Calculated properties

Al₄SiO₈ (P1̄, #2); r2SCAN meta-GGA; volume of the conventional unit cell: 252.5 Å³; number of atoms in the cell: 26; volume per atom: 9.710 Å³